First-principles data

compound; space group; system; method; cubic anharmonic force as a percentage of the harmonic force at classical thermal displacements; Γ_4ph as a percentage of Γ_total for heat-carrying phonons; percentage contribution of tunneling to thermal conductivity
ZnRh2O4; Fd-3m; at 600 K; DFT-r2SCAN; 20; 12; 2
SrV₂O(PO₄)₂; Pnma, No. 62; at 300 K; r2SCAN+U; 14; 22; 40